formula & symmetry & case & method & remark & result \\
\hline
α-Al2O3 & R-3c & C on Al's site next to interstitial O & DFT-r2SCAN & the host may rearrange around C_Al–O_i(+3) & binding energy of the complex (energy cost of separating the pair) for C$_\text{Al}^{+2}$ + O$_\text{i}^{+1}$ -> (C$_\text{Al}$-O$_\text{i}$)$^{+3}$ 1.11 eV \\
C & No. 227 & Mg-vacancy complex (VC–MgC) & DFT-r2SCAN & Mg_C–v_C(-4) may not be converged & binding energy of the complex (energy cost of separating the pair) for Mg$_\text{C}^{-2}$ + V$_\text{C}^{-2}$ -> (Mg$_\text{C}$-V$_\text{C}$)$^{-4}$ 6.06 eV \\
4H-SiC & - & Be–B complex (BeSi–BC) & DFT-HSE06 & B_C–Be_Si(+2) can rearrange into a lower defect; B_C–Be_Si(+2) has rearranged away from the named sites; B_C–Be_Si can rearrange into a lower defect & binding energy of the complex (energy cost of separating the pair) for B$_\text{C}^{+1}$ + Be$_\text{Si}^{0}$ + h⁺ -> (B$_\text{C}$-Be$_\text{Si}$)$^{+2}$ 3.08 eV \\
rutile SnO$_{2}$ & No. 136 & Sb–Nb complex (SbSn–NbSn) & DFT-HSE06 & - & binding energy of the complex (energy cost of separating the pair) for Fermi energy at the valence band edge -0.30 eV; binding energy of the complex (energy cost of separating the pair) for Fermi energy at mid-gap -0.30 eV; binding energy of the complex (energy cost of separating the pair) for Fermi energy at the conduction band edge -0.23 eV; binding energy of the complex (energy cost of separating the pair) for neutral defects -0.23 eV \\
quartz (SiO$_{2}$) & No. 154 & N–Al complex (NO–AlSi) & DFT-r2SCAN & the host may rearrange around Al_Si–N_O(+2) & binding energy of the complex (energy cost of separating the pair) for Al$_\text{Si}^{+1}$ + N$_\text{O}^{+1}$ -> (Al$_\text{Si}$-N$_\text{O}$)$^{+2}$ 1.03 eV \\
c-BN & - & Si–C complex (SiB–CB) & DFT-r2SCAN & - & binding energy of the complex (energy cost of separating the pair) for C$_\text{B}^{+1}$ + Si$_\text{B}^{+1}$ -> (C$_\text{B}$-Si$_\text{B}$)$^{+2}$ -0.81 eV; binding energy of the complex (energy cost of separating the pair) for C$_\text{B}^{-1}$ + Si$_\text{B}^{+1}$ -> (C$_\text{B}$-Si$_\text{B}$)$^{0}$ 1.93 eV \\
GaP & - & vacancy–Cd complex (VP–CdGa) & DFT-r2SCAN & v_P can rearrange into a lower defect & binding energy of the complex (energy cost of separating the pair) for Cd$_\text{Ga}^{-1}$ + V$_\text{P}^{+3}$ -> (Cd$_\text{Ga}$-V$_\text{P}$)$^{+2}$ 1.53 eV; binding energy of the complex (energy cost of separating the pair) for Cd$_\text{Ga}^{-1}$ + V$_\text{P}^{+1}$ -> (Cd$_\text{Ga}$-V$_\text{P}$)$^{0}$ 1.33 eV; binding energy of the complex (energy cost of separating the pair) for Cd$_\text{Ga}^{-1}$ + V$_\text{P}^{0}$ -> (Cd$_\text{Ga}$-V$_\text{P}$)$^{-1}$ 1.10 eV; binding energy of the complex (energy cost of separating the pair) for Cd$_\text{Ga}^{-1}$ + V$_\text{P}^{-1}$ -> (Cd$_\text{Ga}$-V$_\text{P}$)$^{-2}$ 0.46 eV \\
beta-Ga2O3 & C2/m & Al on Ga's site next to Li on Ga's site & PBE0 & - & binding energy of the complex (energy cost of separating the pair) for Al$_\text{Ga}^{0}$ + Li$_\text{Ga}^{+1}$ -> (Al$_\text{Ga}$-Li$_\text{Ga}$)$^{+1}$ 0.06 eV; binding energy of the complex (energy cost of separating the pair) for Al$_\text{Ga}^{0}$ + Li$_\text{Ga}^{0}$ -> (Al$_\text{Ga}$-Li$_\text{Ga}$)$^{0}$ -0.02 eV; binding energy of the complex (energy cost of separating the pair) for Al$_\text{Ga}^{0}$ + Li$_\text{Ga}^{-1}$ -> (Al$_\text{Ga}$-Li$_\text{Ga}$)$^{-1}$ -0.01 eV; binding energy of the complex (energy cost of separating the pair) for Al$_\text{Ga}^{0}$ + Li$_\text{Ga}^{-2}$ -> (Al$_\text{Ga}$-Li$_\text{Ga}$)$^{-2}$ 0.03 eV \\
HfZrO$_{4}$ & No. 7 & La–Al complex (LaHf–AlZr), an ordered alloy & PBE0 & the host may rearrange around Al_Zr–La_Hf(+2); the host may rearrange around Al_Zr(+1); the host may rearrange around La_Hf(+1) & binding energy of the complex (energy cost of separating the pair) for Al$_\text{Zr}^{+1}$ + La$_\text{Hf}^{+1}$ -> (Al$_\text{Zr}$-La$_\text{Hf}$)$^{+2}$ 1.33 eV \\
wurtzite ZnO & P63mc & Al on Zn's site next to a vacancy of O & DFT-HSE06 & - & binding energy of the complex (energy cost of separating the pair) for Al$_\text{Zn}^{+1}$ + V$_\text{O}^{+2}$ -> (Al$_\text{Zn}$-V$_\text{O}$)$^{+3}$ -1.06 eV; binding energy of the complex (energy cost of separating the pair) for Al$_\text{Zn}^{+1}$ + V$_\text{O}^{0}$ -> (Al$_\text{Zn}$-V$_\text{O}$)$^{+1}$ -1.06 eV \\
bixbyite In$_{2}$O$_{3}$ & - & F–Zn complex (F$_\text{i}$–Zn$_\text{In}$) & DFT-HSE06 & Zn_In–F_i can rearrange into a lower defect; F_i can rearrange into a lower defect & binding energy of the complex (energy cost of separating the pair) for Zn$_\text{In}^{-1}$ + F$_\text{i}^{0}$ -> (Zn$_\text{In}$-F$_\text{i}$)$^{-1}$ 0.41 eV; binding energy of the complex (energy cost of separating the pair) for Zn$_\text{In}^{-1}$ + F$_\text{i}^{-1}$ -> (Zn$_\text{In}$-F$_\text{i}$)$^{-2}$ -0.29 eV \\
wurtzite GaN & P63mc & Al on Ga's site next to a vacancy of N & DFT-r2SCAN & - & binding energy of the complex (energy cost of separating the pair) for Al$_\text{Ga}^{0}$ + V$_\text{N}^{+3}$ -> (Al$_\text{Ga}$-V$_\text{N}$)$^{+3}$ -0.18 eV; binding energy of the complex (energy cost of separating the pair) for Al$_\text{Ga}^{0}$ + V$_\text{N}^{+1}$ -> (Al$_\text{Ga}$-V$_\text{N}$)$^{+1}$ -0.37 eV; binding energy of the complex (energy cost of separating the pair) for Al$_\text{Ga}^{0}$ + V$_\text{N}^{0}$ -> (Al$_\text{Ga}$-V$_\text{N}$)$^{0}$ -0.45 eV \\
InP & - & H–Cd complex (H$_\text{i}$–Cd$_\text{In}$) & DFT-HSE06 & - & binding energy of the complex (energy cost of separating the pair) for Cd$_\text{In}^{-1}$ + H$_\text{i}^{+1}$ -> (Cd$_\text{In}$-H$_\text{i}$)$^{0}$ 0.82 eV \\
wurtzite AlN & P63mc & Be on Al's site next to Ca on Al's site & DFT-HSE06 & - & binding energy of the complex (energy cost of separating the pair) for Be$_\text{Al}^{0}$ + Ca$_\text{Al}^{0}$ -> (Be$_\text{Al}$-Ca$_\text{Al}$)$^{0}$ 0.73 eV; binding energy of the complex (energy cost of separating the pair) for Be$_\text{Al}^{-1}$ + Ca$_\text{Al}^{0}$ -> (Be$_\text{Al}$-Ca$_\text{Al}$)$^{-1}$ 0.65 eV; binding energy of the complex (energy cost of separating the pair) for Be$_\text{Al}^{-1}$ + Ca$_\text{Al}^{-1}$ -> (Be$_\text{Al}$-Ca$_\text{Al}$)$^{-2}$ -0.42 eV \\
monoclinic ZrO$_{2}$ & - & Sc–Ca complex (ScZr–CaZr) & PBE0 & - & binding energy of the complex (energy cost of separating the pair) for Ca$_\text{Zr}^{-2}$ + Sc$_\text{Zr}^{-1}$ -> (Ca$_\text{Zr}$-Sc$_\text{Zr}$)$^{-3}$ -0.29 eV \\
HfSiO$_{4}$ & No. 141 & Ti–B complex (TiHf–BSi) & DFT-HSE06 & - & binding energy of the complex (energy cost of separating the pair) for B$_\text{Si}^{0}$ + Ti$_\text{Hf}^{0}$ -> (B$_\text{Si}$-Ti$_\text{Hf}$)$^{0}$ 0.22 eV; binding energy of the complex (energy cost of separating the pair) for B$_\text{Si}^{-1}$ + Ti$_\text{Hf}^{0}$ -> (B$_\text{Si}$-Ti$_\text{Hf}$)$^{-1}$ 0.21 eV; binding energy of the complex (energy cost of separating the pair) for B$_\text{Si}^{-1}$ + Ti$_\text{Hf}^{-1}$ -> (B$_\text{Si}$-Ti$_\text{Hf}$)$^{-2}$ -0.33 eV; binding energy of the complex (energy cost of separating the pair) for B$_\text{Si}^{-1}$ + Ti$_\text{Hf}^{-2}$ -> (B$_\text{Si}$-Ti$_\text{Hf}$)$^{-3}$ -0.43 eV \\
monoclinic HfO$_{2}$ & - & Zr–In complex (ZrHf–InHf) & DFT-r2SCAN & - & binding energy of the complex (energy cost of separating the pair) for In$_\text{Hf}^{-1}$ + Zr$_\text{Hf}^{0}$ -> (In$_\text{Hf}$-Zr$_\text{Hf}$)$^{-1}$ 0.02 eV \\
alpha-SnO & P4/nmm & N on O's site next to Na on Sn's site & DFT-r2SCAN & - & binding energy of the complex (energy cost of separating the pair) for N$_\text{O}^{-1}$ + Na$_\text{Sn}^{-1}$ -> (N$_\text{O}$-Na$_\text{Sn}$)$^{-2}$ -0.77 eV \\
ZnTe & F-43m & vacancy of Te next to interstitial H & DFT-HSE06 & the host may rearrange around v_Te–H_i(-1); v_Te–H_i can rearrange into a lower defect; v_Te can rearrange into a lower defect & binding energy of the complex (energy cost of separating the pair) for V$_\text{Te}^{0}$ + H$_\text{i}^{-1}$ -> (V$_\text{Te}$-H$_\text{i}$)$^{-1}$ 1.49 eV \\
Si$_{2}$N$_{2}$O & No. 36 & H–vacancy complex (H$_\text{i}$–V$_\text{O}$) & DFT-HSE06 & - & binding energy of the complex (energy cost of separating the pair) for Fermi energy at the conduction band edge -0.10 eV \\
Si & - & Si–Au complex (Si$_\text{i}$–Au$_\text{Si}$) & DFT-HSE06 & - & binding energy of the complex (energy cost of separating the pair) for Au$_\text{Si}^{-1}$ + Si$_\text{i}^{0}$ -> (Au$_\text{Si}$-Si$_\text{i}$)$^{-1}$ 2.87 eV \\
GaAs & - & vacancy–C complex (VAs–CAs) & DFT-HSE06 & v_As can rearrange into a lower defect & binding energy of the complex (energy cost of separating the pair) for Fermi energy at the valence band edge 0.95 eV; binding energy of the complex (energy cost of separating the pair) for Fermi energy at mid-gap 0.52 eV; binding energy of the complex (energy cost of separating the pair) for Fermi energy at the conduction band edge -0.17 eV; binding energy of the complex (energy cost of separating the pair) for neutral defects 1.47 eV \\
2H-MoS$_{2}$ & - & vacancy–Cl complex (VMo–ClS) & DFT-r2SCAN & Cl_S–v_Mo(-3) may not be converged; v_Mo(-3) may not be converged & binding energy of the complex (energy cost of separating the pair) for Cl$_\text{S}^{0}$ + V$_\text{Mo}^{-3}$ -> (Cl$_\text{S}$-V$_\text{Mo}$)$^{-3}$ 2.10 eV \\
A-type La$_{2}$O$_{3}$ & - & Si–N complex (SiLa–NO) & DFT-r2SCAN & N_O–Si_La(+6) may not be converged; the host may rearrange around N_O(+5); N_O(+5) may not be converged & binding energy of the complex (energy cost of separating the pair) for N$_\text{O}^{+5}$ + Si$_\text{La}^{+1}$ -> (N$_\text{O}$-Si$_\text{La}$)$^{+6}$ 0.68 eV \\